| formula | space group | functional | ħω_p (r2SCAN, incl. any SOC correction) [eV] |
|---|---|---|---|
| HfNb2C2 | Immm, No. 71 | the bands' velocities (r²SCAN, with PBEsol's spin-orbit correction) | 4.04 |